Calculated properties

With DFT-HSE06, we obtain for AsBaCaF (No. 129) a cell volume V of 216.1 Å³ and a number of atoms in the cell of 8.
Calculations on Fe4RuSi5 (No. 123) with DFT-r2SCAN yield a cell volume V (10 atoms) of 106.3 Å³.
With DFT-r2SCAN, we obtain for AuInPa (No. 216) a cell volume V of 314.4 Å³ and a number of formula units Z of 4.
Calculations on C2O2YZr3 (No. 166) with DFT-r2SCAN yield a cell volume V (hexagonal axes) of 313.2 Å³ and a number of atoms in the cell of 24.